According to HSE06 + spin-orbit coupling, the GaAs/In0.1875Al0.0625Ga0.75As0.8125P0.1875 heterojunction on a (001) GaAs substrate has a CBM of the second layer relative to the first layer of -0.0315 eV, a VBM of the first layer relative to the second layer of 0.0560 eV, a calculated Eg(first layer) of 1.30 eV and a calculated Eg(second layer) of 1.33 eV.
At the HSE06 + spin-orbit coupling level, In0.6875Ga0.3125As/In0.875Ga0.125As0.5P0.5 on In0.6875Ga0.3125As(001) shows a CBM of the second layer relative to the first layer of 0.192 eV, a VBM of the first layer relative to the second layer of 0.183 eV, a calculated Eg(first layer) of 0.457 eV and a calculated Eg(second layer) of 0.833 eV.